hybrid DFT (HSE06) run on AuGaTe2 (I-42d) finished: calculated E_g = 0.28 eV
DD-RSH-CAM with spin-orbit coupling run on bismuthinite (Bi2S3), cell and ions relaxed in r2SCAN+rVV10 finished: calculated E_g = 1.49 eV; vs measured: band gap = 1.25 eV (orthorhombic)
hybrid DFT (HSE06) run on M-YbTaO4 finished: calculated E_g = 4.63 eV
hybrid DFT (HSE06) run on Pb4HgF10 (R-3m) finished: calculated E_g = 3.75 eV
hybrid DFT (HSE06) run on NbGa3 (I4/mmm) finished: calculated E_g = 0.00 eV
GW (G₀W₀@r²SCAN) run on La6WO12 (R-3) finished: calculated E_g = 5.06 eV
rev-vdW-DF2 run on Ba2Au4AlGaGe2 (C222) finished: calculated E_g = 0.00 eV
GW (G₀W₀@r²SCAN) run on NaAl(PO4)F (C2/c) finished: calculated E_g = 9.72 eV
r²SCAN+rVV10 run on SrSnSe2 (Pmc2_1) finished: calculated E_g = 0.52 eV
DFT-PBEsol run on SnCd3Se4 (Pmmm) finished: calculated E_g = 0.00 eV
hybrid DFT (HSE06) run on Cu2(PO4)F (C2/c) finished: calculated E_g = 3.96 eV
hybrid DFT (HSE06) run on LiFe4CrO8 (C2/m) finished: calculated E_g = 2.62 eV
hybrid DFT (HSE06) run on Au3TaS4 (P-43m) finished: calculated E_g = 1.39 eV
DFT-PBEsol run on TaNi5 (F-43m), +2.4% uniaxial strain along [111], other dimensions held finished: calculated E_g = 0.00 eV
hybrid DFT (HSE06) run on BiAlO3 (R-3c) finished: calculated E_g = 3.57 eV
hybrid DFT (HSE06) run on C12H8MoN2O4Zn (P2_1/m) finished: calculated E_g = 3.48 eV
hybrid DFT (HSE06) run on Ca3SbP (Pm-3m) finished: calculated E_g = 1.22 eV
r²SCAN0 run on NiHf7O16 (P1), nonmagnetic calculation finished: calculated E_g = 3.62 eV
optB88-vdW run on LaAgSi (I41md), on the lattice of LaZnSi finished: calculated E_g = 0.00 eV
OFR2 run on In2Al2AsBi3 (R3m) finished: calculated E_g = 0.00 eV
DFT (r2SCAN) run on Mg7In6 (R-3m) finished: calculated E_g = 0.00 eV
hybrid DFT (HSE06) run on Ti6NbAl5 (Cmmm), +2.4% (010) biaxial strain finished: calculated E_g = 0.00 eV
BEEF-vdW run on SrMgTiPt2 (I-4m2) finished: calculated E_g = 0.00 eV
hybrid DFT (HSE06) run on Ra4ScWReO12 (R3m) finished: calculated E_g = 3.28 eV